Calculated properties

According to r²SCAN, the Ca5Sb3/GaN(0001) metal-semiconductor junction has an interfacial energy γ of 1.26 J m-2.
According to r²SCAN, the NbB/InAlAs2(001) metal-semiconductor junction has an interfacial energy γ of 1.76 J m-2.
According to r²SCAN, the Ti5Si3/Si(001) metal-semiconductor junction, with segregated As has an interfacial energy γ of 0.74 J m-2.
At the r²SCAN level, the Mg/Ga2AsP(001) metal-semiconductor junction shows an interfacial energy γ of 0.0270 J m-2.